| Compound | Symmetry | Case | Theory | Remark | Result |
|---|---|---|---|---|---|
| B20 PdAl | - | positive charge carriers (holes) | r2SCAN + spin-orbit coupling | The undoped crystal's own electrons and holes change the coefficient by 10 μV/K or more up to 10²¹ per cm³ at 300 K, up to 10²¹ at 600 K and up to 10²¹ at 900 K, and the second set's often at heavier doping and lower temperature too. Those values hang on the overlap, and on giving electrons and holes the same relaxation time. HSE06 gives these bands no gap | thermoelectric power (TEP) at 300 K with doping of 1e+18 per cubic centimetre 13 uV/K; thermoelectric power (TEP) at 300 K with doping of 1e+19 per cubic centimetre 13 uV/K; thermoelectric power (TEP) at 300 K with doping of 1e+20 per cubic centimetre 13 uV/K; thermoelectric power (TEP) at 300 K with doping of 1e+21 per cubic centimetre 15 uV/K |
| KAgF4 | I4/mcm | positive charge carriers (holes) | HSE06 + spin-orbit coupling | - | thermoelectric power (TEP) at 300 K with doping of 1e+18 per cubic centimetre 706 uV/K; thermoelectric power (TEP) at 300 K with doping of 1e+19 per cubic centimetre 508 uV/K; thermoelectric power (TEP) at 300 K with doping of 1e+20 per cubic centimetre 314 uV/K; thermoelectric power (TEP) at 300 K with doping of 1e+21 per cubic centimetre 156 uV/K |
| MgCdO2 | Cm | electrons | HSE06 + spin-orbit coupling | - | thermoelectric power (TEP) at 300 K with doping of 1e+18 per cubic centimetre -338 uV/K; thermoelectric power (TEP) at 300 K with doping of 1e+19 per cubic centimetre -156 uV/K; thermoelectric power (TEP) at 300 K with doping of 1e+20 per cubic centimetre -43 uV/K |
| SrBe3O4 | P-62c | n-type carriers | r2SCAN + spin-orbit coupling | - | thermoelectric power (TEP) at 300 K with doping of 1e+18 per cubic centimetre -406 uV/K; thermoelectric power (TEP) at 300 K with doping of 1e+19 per cubic centimetre -215 uV/K; thermoelectric power (TEP) at 300 K with doping of 1e+20 per cubic centimetre -70 uV/K |
| IrP2 | P2_1/c | n-type carriers | r2SCAN + spin-orbit coupling | The undoped crystal's own electrons and holes change the coefficient by 10 μV/K or more up to 10¹⁸ per cm³ at 600 K and up to 10¹⁹ at 900 K, and the second set's often at heavier doping and lower temperature too. Those values, of which some even have their sign reversed, hang on the gap, and on giving electrons and holes the same relaxation time. r2SCAN usually makes a gap too narrow. HSE06 gives these bands a gap of 1.17 eV | thermoelectric power (TEP) at 300 K with doping of 1e+18 per cubic centimetre -481 uV/K; thermoelectric power (TEP) at 300 K with doping of 1e+19 per cubic centimetre -286 uV/K; thermoelectric power (TEP) at 300 K with doping of 1e+20 per cubic centimetre -115 uV/K; thermoelectric power (TEP) at 300 K with doping of 1e+21 per cubic centimetre -32 uV/K |
| SrIrIn4 | Pmma | electrons | HSE06 + spin-orbit coupling | - | thermoelectric power (TEP) at 300 K with doping of 1e+18 per cubic centimetre 1 uV/K; thermoelectric power (TEP) at 300 K with doping of 1e+19 per cubic centimetre 1 uV/K; thermoelectric power (TEP) at 300 K with doping of 1e+20 per cubic centimetre 1 uV/K; thermoelectric power (TEP) at 300 K with doping of 1e+21 per cubic centimetre 3 uV/K |
| sulvanite Cu3VS4 | P-43m | positive charge carriers (holes) | r2SCAN + spin-orbit coupling | The undoped crystal's own electrons and holes change the coefficient by 10 μV/K or more up to 10¹⁸ per cm³ at 900 K, and the second set's often at heavier doping and lower temperature too. Those values hang on the gap, and on giving electrons and holes the same relaxation time. r2SCAN usually makes a gap too narrow. HSE06 gives these bands a gap of 2.01 eV | thermoelectric power (TEP) at 300 K with doping of 1e+18 per cubic centimetre 571 uV/K; thermoelectric power (TEP) at 300 K with doping of 1e+19 per cubic centimetre 377 uV/K; thermoelectric power (TEP) at 300 K with doping of 1e+20 per cubic centimetre 205 uV/K; thermoelectric power (TEP) at 300 K with doping of 1e+21 per cubic centimetre 75 uV/K |
| YScIn2O6 | R3 | holes | r2SCAN + spin-orbit coupling | - | thermoelectric power (TEP) at 300 K with doping of 1e+18 per cubic centimetre 786 uV/K; thermoelectric power (TEP) at 300 K with doping of 1e+19 per cubic centimetre 588 uV/K; thermoelectric power (TEP) at 300 K with doping of 1e+20 per cubic centimetre 390 uV/K; thermoelectric power (TEP) at 300 K with doping of 1e+21 per cubic centimetre 194 uV/K |